Calculated properties

Task: estimate the DFT-LDA result for an isolated sheet of TlInI₂.
Answer: E_form -0.7 eV atom⁻¹